Compound	Symmetry	Theory	Remark	Result
double perovskite ReMnCa₂O₆	-	PBE	-	net magnetic moment 3.46 μB/formula unit
Hg4OF6	Fd-3m	r²SCAN	-	net moment 0.00 μB/formula unit
Co₄HfGe₂	P4₂/mnm	r²SCAN	-	total magnetic moment per formula unit 6.31 μB
WNa₂O₄	Fddd	PBE	-	total moment μ_tot 0.00 μB per formula unit
FeTa₆As₂	P6̄2m	r²SCAN	-	total magnetic moment 0.00 μB/formula unit
Pt₉GdMg₂	R3̄m	PBEsol+SOC	another spin order may be lower	total spin moment 6.90 μB per formula unit
Be₂Pt₂Ba	I4/mmm	PBE	-	net magnetisation per formula unit 0.00 μ_B
CrAsS₄	C2/m	PBE	-	total spin moment per formula unit 0.00 μB